Calculated properties

GaH2(BH4) [C2/c]
functional: r²SCAN+rVV10 shifted to the HSE06 gap
refractive index at 589 nm at 11° to the c axis: 1.71
index of refraction for b-polarized light (589 nm): 1.71
refractive index for 589 nm light polarised at an angle of 46° to the a-axis: 1.80

Ca3Cu2Mn2As4 [P-3m1, no. 164], germanium replacing arsenic (Ge_As) (3-fold site), 1 in 12
functional: MACE-MPA-0 (machine-learned potential)
substitutional energy: 1.16 eV

Ca4N2HCl [R-3m, no. 166]
functional: DFT-PBEsol
static dielectric constant: 15.0

I41md TaAs(103) on R-3m Sb2Te3(0001)
functional: r²SCAN+rVV10
shortest interatomic distance across the interface: 2.99 Å
dipole potential step across the interface: 0.42 eV

(11-23)-oriented huntite-type LaFe3(BO3)4 surface, O termination above a half layer of O, La (out of LaO), a half layer of B, a half layer of O, O, BO, a half layer of Fe, O (out of 3 O) and O, from the bulk band edges
functional: DFT-HSE06
E_vac − E_VBM: 7.30 eV

CoSCl [C2/m, no. 12]
functional: DFT-HSE06
theoretical minimum direct band gap: 2.54 eV
theoretical band gap including spin-orbit coupling: 2.43 eV

Rh4PtGa [Cmmm, no. 65]
functional: DFT-r2SCAN
optical dielectric constant (real part, 633 nm): -20
imaginary dielectric function ε2(633 nm): 29

MgPt8 [I4/mmm, no. 139]
functional: DFT-r2SCAN
N(EF) including spin-orbit coupling: 1.02 per eV per atom
cohesive energy including spin-orbit coupling: 5.04 eV atom⁻¹

NbO2 [P2/c, no. 13]
functional: r²SCAN + spin-orbit coupling
remark: The undoped crystal's own electrons and holes change the coefficient by 10 μV/K or more up to 10²¹ per cm³ at 300 K, up to 10²¹ at 600 K and up to 10²¹ at 900 K, and the second set's often at heavier doping and lower temperature too. Those values, of which some even have their sign reversed, hang on the overlap, and on giving electrons and holes the same relaxation time. r2SCAN can close a real gap
thermopower S (undoped, best-conducting direction, 300 K): 25 uV/K
thermopower S (undoped, best-conducting direction, 600 K): 35 uV/K
thermopower S (undoped, best-conducting direction, 900 K): 35 uV/K
intrinsic thermopower along the second most conductive direction at 300 K: -3 uV/K
intrinsic thermopower along the second most conductive direction at 600 K: -27 uV/K
intrinsic thermopower along the second most conductive direction at 900 K: -39 uV/K

In3GaP2Sb2 [Pm]
functional: DFT-r2SCAN
remark: doubtful: it includes the strain energy of another functional's geometry
heat of formation: -0.20 eV atom⁻¹

CdC6O4Cl2·3H2O [C2/c, no. 15]
functional: r²SCAN + spin-orbit coupling
remark: The undoped crystal's own electrons and holes change the coefficient by 10 μV/K or more up to 10¹⁸ per cm³ at 900 K, and the second set's often at heavier doping and lower temperature too. Those values hang on the gap, and on giving electrons and holes the same relaxation time. r2SCAN usually makes a gap too narrow. HSE06 gives these bands a gap of 2.11 eV; The holes are so heavy that they may hop rather than move in bands, which the calculation assumes
intrinsic Seebeck coefficient at 900 K: 321 uV/K

CaAl2Ge2O8 [P-3, no. 147]
functional: r²SCAN shifted to the HSE06 gap
RI (long-wavelength limit): 1.62
high-frequency relative permittivity: 2.61
refractive index n (λ = 589 nm): 1.63
zero-frequency electronic birefringence Δn(0): 0.001
birefringence value (Δn) at λ = 589 nm: 0.001
constringence: 60
measured: CaAl2Ge2O8 (phase not stated): refractive index = 1.647 (at 589 nm, greatest principal value)